Computed values

ErPdCu4 (F-43m, No. 216) by r2SCAN -> formation energy relative to the convex hull 0.0 meV/atom, DOS at E_F 0.62 per eV per atom, bare electronic specific heat coefficient γ 8.76 mJ/(mol K²), volumetric mass density 10.36 g/cm³
MgCrRh2 (P4/mmm, No. 123) by r2SCAN -> formation energy relative to the convex hull 27 meV/atom, cohesive energy per atom 4.32 eV/atom, DOS at E_F 0.76 per eV per atom, bare electronic specific heat coefficient γ 7.20 mJ/(mol K²), volumetric mass density 8.28 g/cm³
La7Zr (Fm-3m) by r2SCAN -> formation energy relative to the convex hull 101 meV/atom, cohesive energy per atom 4.05 eV/atom, DOS at E_F 1.60 per eV per atom, bare electronic specific heat coefficient γ 30.16 mJ/(mol K²), volumetric mass density 6.37 g/cm³
Ni4Pt5 (I4/mmm, No. 139) by r2SCAN -> formation energy relative to the convex hull 41 meV/atom, cohesive energy per atom 5.31 eV/atom, DOS at E_F 1.19 per eV per atom, bare electronic specific heat coefficient γ 25.11 mJ/(mol K²), volumetric mass density 16.61 g/cm³, formation energy with SOC -0.079 eV/atom
Hf3Mo3As2P (P-62m, No. 189) by r2SCAN -> formation energy relative to the convex hull 0.0 meV/atom, cohesive energy per atom 5.90 eV/atom, DOS at E_F 0.34 per eV per atom, bare electronic specific heat coefficient γ 7.29 mJ/(mol K²), volumetric mass density 11.35 g/cm³, formation energy with SOC -0.884 eV/atom
FeNi5Al6 (Cmmm, No. 65) by r2SCAN -> formation energy relative to the convex hull 10 meV/atom, cohesive energy per atom 4.73 eV/atom, DOS at E_F 0.36 per eV per atom, bare electronic specific heat coefficient γ 10.1 mJ/(mol K²), volumetric mass density 6.00 g/cm³
LaAu10Bi (Pmmm, No. 47) by r2SCAN -> formation energy relative to the convex hull 51 meV/atom, cohesive energy per atom 3.60 eV/atom, DOS at E_F 0.36 per eV per atom, bare electronic specific heat coefficient γ 10.2 mJ/(mol K²), volumetric mass density 15.31 g/cm³, formation energy with SOC -0.242 eV/atom
Nb2W8Mo (C2/m, No. 12) by r2SCAN -> formation energy relative to the convex hull 21 meV/atom, cohesive energy per atom 7.52 eV/atom, DOS at E_F 0.39 per eV per atom, bare electronic specific heat coefficient γ 10.0 mJ/(mol K²), volumetric mass density 16.34 g/cm³, formation energy with SOC -0.032 eV/atom
Y3Sc3NiTe2 (P-62m, No. 189) by r2SCAN -> formation energy relative to the convex hull 10 meV/atom, cohesive energy per atom 4.55 eV/atom, DOS at E_F 1.05 per eV per atom, bare electronic specific heat coefficient γ 22.23 mJ/(mol K²), volumetric mass density 5.44 g/cm³, formation energy with SOC -0.808 eV/atom
Mg6RhPt5 (Cmmm, No. 65) by r2SCAN -> formation energy relative to the convex hull 8 meV/atom, cohesive energy per atom 4.52 eV/atom, DOS at E_F 0.23 per eV per atom, bare electronic specific heat coefficient γ 6.4 mJ/(mol K²), volumetric mass density 11.09 g/cm³, formation energy with SOC -0.813 eV/atom
ZrFe2CP (Cmcm, No. 63) by r2SCAN -> formation energy relative to the convex hull 53 meV/atom, cohesive energy per atom 5.78 eV/atom, DOS at E_F 0.53 per eV per atom, bare electronic specific heat coefficient γ 6.20 mJ/(mol K²), volumetric mass density 6.74 g/cm³
Fe3C (R-3c, No. 167) by r2SCAN -> formation energy relative to the convex hull 157 meV/atom, cohesive energy per atom 5.25 eV/atom, DOS at E_F 0.47 per eV per atom, bare electronic specific heat coefficient γ 4.44 mJ/(mol K²), volumetric mass density 7.33 g/cm³; vs measured: Fe3C (Pnma): Sommerfeld coefficient 6.24 mJ/(mol K²), density 7.69 g/cm³ (X-ray)